Formula, Method, Density of states within about 0.4 eV of the Fermi energy [states/eV per atom], Spin polarization ratio near the Fermi energy [%], max. atomic spin moment ms [μ_B], measured
GdFeO3-type SrRuO3, GGA-PBEsol, 0.514, -18.09, 1.124, "ordered moment 1.4 μB (perovskite, for Ru, neutron diffraction)"